We ran DFT-r2SCAN on tetragonal Y<sub>2</sub>Rh<sub>3</sub>CuGe<sub>4</sub> (P-4m2) and found that its CIELAB lightness is 74, its CIELAB a* is 6, its CIE b* is 8 and its metric chroma C*<sub>ab</sub> is 10.